Computed values

Mg4Cu [I4/m] was studied in r²SCAN, where its product of resistivity and electron mean free path along the least favourable axis equals 13.8 ×10⁻¹⁶ Ω m².
Within r²SCAN, VRh5Zn4 [P4/mmm] is found to have a product of resistivity and electron mean free path along the least favourable axis of 19.4 ×10⁻¹⁶ Ω m² and a spin polarisation of the current of -8 %.
Ti2CBi [P63/mmc] was studied in r²SCAN, where its product of resistivity and electron mean free path along the least favourable axis equals 37.0 ×10⁻¹⁶ Ω m².
Within r²SCAN, SrAgAu10 [Pmmm] is found to have a product of resistivity and electron mean free path along the least favourable axis of 21.5 ×10⁻¹⁶ Ω m².
Within r²SCAN, YRh4Si2 [Pnma] is found to have a product of resistivity and electron mean free path along the least favourable axis of 49.2 ×10⁻¹⁶ Ω m².
ZrPtSi [Pnma] was studied in r²SCAN, where its product of resistivity and electron mean free path along the least favourable axis equals 174 ×10⁻¹⁶ Ω m².
Within r²SCAN, CaAu2ZnGa [I-4m2] is found to have a product of resistivity and electron mean free path along the least favourable axis of 15.7 ×10⁻¹⁶ Ω m².
BaSrIn [I4mm] was studied in r²SCAN, where its product of resistivity and electron mean free path along the least favourable axis equals 42.0 ×10⁻¹⁶ Ω m² and its spin polarisation of the current equals 5 %.
Within r²SCAN, Pd2In2Bi [P4/mbm] is found to have a product of resistivity and electron mean free path along the least favourable axis of 14.4 ×10⁻¹⁶ Ω m².
BaAg2AuZn [Imm2] was studied in r²SCAN, where its product of resistivity and electron mean free path along the least favourable axis equals 17.4 ×10⁻¹⁶ Ω m².
Sc2RhIn8 [P4/mmm] was studied in r²SCAN, where its product of resistivity and electron mean free path along the least favourable axis equals 27.0 ×10⁻¹⁶ Ω m².
Within r²SCAN, Sc2HfIr9 [P4/mmm] is found to have a product of resistivity and electron mean free path along the least favourable axis of 7.92 ×10⁻¹⁶ Ω m².
Sc3TaFe8 [P3m1] was studied in r²SCAN, where its product of resistivity and electron mean free path along the least favourable axis equals 35.2 ×10⁻¹⁶ Ω m² and its spin polarisation of the current equals 41 %.
Ag2Zn4Al3 [P3m1] was studied in r²SCAN, where its product of resistivity and electron mean free path along the least favourable axis equals 12.6 ×10⁻¹⁶ Ω m².
Within r²SCAN, KSn2 [P63/mmc] is found to have a product of resistivity and electron mean free path along the least favourable axis of 19.0 ×10⁻¹⁶ Ω m².
Within r²SCAN, Ru2Si [Pnma] is found to have a product of resistivity and electron mean free path along the least favourable axis of 16.0 ×10⁻¹⁶ Ω m².
Within r²SCAN, LaRu2SiC [Cmcm] is found to have a product of resistivity and electron mean free path along the least favourable axis of 26.1 ×10⁻¹⁶ Ω m².
Pd8InSn2 [C2/m] was studied in r²SCAN, where its product of resistivity and electron mean free path along the least favourable axis equals 12.5 ×10⁻¹⁶ Ω m².
Hf2ZrO [Pnna] was studied in r²SCAN, where its product of resistivity and electron mean free path along the least favourable axis equals 47.2 ×10⁻¹⁶ Ω m².
VW3B4 [Pmm2] was studied in r²SCAN, where its product of resistivity and electron mean free path along the least favourable axis equals 9.84 ×10⁻¹⁶ Ω m².
Ba3Y4Te8 [C2/m] was studied in r2SCAN+rVV10, where its product of resistivity and electron mean free path along the least favourable axis equals 43.1 ×10⁻¹⁶ Ω m².
PrMn2Si2 [I4/mmm] was studied in r²SCAN, where its product of resistivity and electron mean free path along the least favourable axis equals 25.9 ×10⁻¹⁶ Ω m².
Fe2CoB2 [Immm] was studied in r²SCAN, where its product of resistivity and electron mean free path along the least favourable axis equals 10.4 ×10⁻¹⁶ Ω m² and its spin polarisation of the current equals 27 %.
Within r²SCAN, CoNi2Cu [R-3m] is found to have a product of resistivity and electron mean free path along the least favourable axis of 9.81 ×10⁻¹⁶ Ω m² and a spin polarisation of the current of 40 %.